Simulation summary

MS1 gives Zn2OSe in P4/nmm a cell volume of 120.9 Å³ and a number of atoms in the cell of 8. SevenNet-0 (machine-learned potential) gives HfZrTaN3 in C2 a unit cell volume (Z = 2) of 139.0 Å³. DFT-PBE gives B2 YZn a unit cell volume (Z = 1) of 45.72 Å³. DFT (r2SCAN) gives GdIrO3 in Imm2, No. 44 a unit cell volume of 1554 Å³ and a number of formula units Z of 24. DFT-PBEsol predicts that GaAl5P6 in Cm, No. 8 has a unit cell volume of 489.9 Å³ and a number of formula units Z of 2. DFT (r2SCAN) predicts that InZr2S4 in P2/m has a cell volume V (Z = 1) of 180.3 Å³. DFT-PBEsol gives TlCrBF6 in P1, No. 1 a unit cell volume (Z = 1) of 158.2 Å³. r²SCAN+U+rVV10 predicts that Ni2(Se2O7)(SeO4) in Amm2, No. 38 has a volume of the unit cell (Z = 2) of 412.5 Å³. DFT (r2SCAN) gives VFe3Ga in Cmcm, No. 63 a unit cell volume (20 atoms) of 247.8 Å³. hybrid DFT (HSE06) gives WNi3 in P63/mmc, No. 194 a unit-cell volume (Z = 2) of 92.47 Å³ and a volume per atom of 11.56 Å³. DFT-PBEsol gives Pt3SSe3Te2 in Cm, No. 8 a volume of the conventional unit cell of 378.5 Å³ and a number of atoms in the cell of 18. DFT-PBE predicts that LiAgO in R3m, No. 160 has a volume of the conventional unit cell (hexagonal axes) of 443.0 Å³, a number of formula units Z of 12 and a volume per atom of 12.31 Å³.